Computed values

| Compound | Space group | Theory | Reflectance (450 nm) [%] | Reflectance (550 nm) [%] | Reflectance (633 nm) [%] | Reflectance (650 nm) [%] |
|---|---|---|---|---|---|---|
| Al₂GaGe | No. 160 | DFT-r2SCAN | 63 | 64 | 72 | 70 |
| Ca₆RuSr₂ | No. 225 | DFT-r2SCAN | 63 | 57 | 59 | 59 |
| CaPd₂Zn₄ | No. 136 | DFT-r2SCAN | 47 | 62 | 62 | 61 |
| C₄O₃Y₈ | No. 12 | DFT-r2SCAN | 26 | 31 | 34 | 35 |
| CaLa₂NiSr | No. 123 | DFT-r2SCAN | 51 | 58 | 62 | 61 |
| LaIr2SnGe | P4/nmm | DFT-r2SCAN | 45 | 45 | 51 | 52 |
| Ba₃Bi₄Pd₂ | No. 12 | r2SCAN+rVV10 | 42 | 44 | 44 | 45 |
| N₆Sc₈Zr | No. 148 | DFT-r2SCAN | 35 | 44 | 51 | 52 |